Calculated properties

| compound | space group | functional | theoretical band gap with SOC [eV] |
|---|---|---|---|
| ScHf5Rh6 | Cmmm | r2SCAN | 0.00 |